First-principles data

LaCo2Cu (space group Pmmn) by DFT-r2SCAN → per-atom electron population of the occupied Cu(3d) states 9.7, centroid of the occupied Cu 3d PDOS (E_F = 0) -3.24 eV